BaCaTiO4 (space group P2_1/c) by MPB, on r2SCAN with the gap of HSE06 => shortest wavelength with anomalous dispersion in a waveguide 631 nm